DFT results

1. Sc2Ge2S5 (P-3m1), sheet, 1 layer: rev-vdW-DF2 cleavage energy 0.29 J/m2